First-principles data

- rhombohedral Ga₄AlSb₅ (R3m), interstitial antimony: r2SCAN+rVV10 with HSE06 band edges E(+/0) - E_VBM 0.39 eV, E_CBM - E(+/0) 0.57 eV, E(0/-) - E_VBM 0.45 eV, E_CBM - E(0/-) 0.52 eV
- Rb3Ce2HoS6 (C2/m): r2SCAN+rVV10 shifted to the HSE06 gap n(0) 2.00, electronic contribution to the dielectric constant 3.99, optical constant n at 589 nm 2.05, long-wavelength refractive-index anisotropy 0.085, birefringence at 589 nm 0.101, Abbe number 23